DFT results

We ran vdW-DF-cx on Cd3Zn3SSe5 in P3m1 and found that its effective mass of electrons is 0.08 m₀. When orthorhombic Sr<sub>2</sub>PtO<sub>4</sub> in Pbam, No. 55 is calculated with r2SCAN, the effective mass of electrons is 1.80 m₀. When trigonal Sn<sub>2</sub>PtS<sub>6</sub> in P-31m, No. 162 is calculated with rVV10, the effective mass of electrons is 0.67 m₀. We ran r2SCAN on tetragonal Sr<sub>5</sub>S<sub>4</sub>Te in I4/m, No. 87 (remark: doubtful) and found that its effective mass of electrons is 0.41 m₀. We ran r2SCAN+rVV10 on orthorhombic HgPaCl<sub>4</sub> in Imma, No. 74 and found that its effective mass of electrons is 6.20 m₀. When monoclinic KInP<sub>2</sub>O<sub>7</sub> (potassium indium diphosphate) in P2<sub>1</sub>/c, No. 14 is calculated with r2SCAN, the effective mass of electrons is 0.54 m₀. We ran r2SCAN+rVV10 on AgGaTe2 in P21/c and found that its effective mass of electrons is 0.11 m₀. We ran r2SCAN+rVV10 on tetragonal Cs<sub>2</sub>SrSnBr<sub>6</sub> in P4/mmm, No. 123 and found that its effective mass of electrons is 0.28 m₀. When triclinic C<sub>18</sub>H<sub>16</sub>B<sub>2</sub>F<sub>8</sub>N<sub>4</sub> in P-1, No. 2 is calculated with r2SCAN+rVV10, the effective mass of electrons is 6.20 m₀. When triclinic C<sub>14</sub>H<sub>10</sub>Ga<sub>2</sub>Cl<sub>4</sub>O<sub>4</sub> in P-1, No. 2 is calculated with LDA (remark: doubtful), the effective mass of electrons is 5.87 m₀. When rhombohedral NaLi<sub>2</sub>InF<sub>6</sub> in R3, No. 146 is calculated with r2SCAN, the effective mass of electrons is 0.69 m₀. When monoclinic Tl<sub>2</sub>W<sub>3</sub>MoO<sub>12</sub> in C2/m, No. 12 is calculated with r2SCAN+U, the effective mass of electrons is 0.98 m₀. When monoclinic Sr<sub>2</sub>ZnN<sub>2</sub>O<sub>8</sub> in C2/m, No. 12 is calculated with AM05, the effective mass of electrons is 0.61 m₀. We ran TASK on orthorhombic Ga<sub>3</sub>AlP<sub>3</sub>N in Amm2, No. 38 and found that its effective mass of electrons is 0.23 m₀. When CuBTeSe in Cc is calculated with PBEsol, the effective mass of electrons is 0.42 m₀. We ran LDA on Nb2Ir2GaBi in I-42d (on the lattice of Nb2Co2GaBi) (remark: doubtful) and found that its effective mass of electrons is 0.18 m₀.